According to r2SCAN, intermetallic Ba₃Pd₃Al (space group Cmcm, no. 63) has a CIE 1976 lightness of 74, an a* coordinate in CIELAB color space of 0.00, a CIE 1976 b* coordinate of 6 and a C* value in CIELAB color space of 6.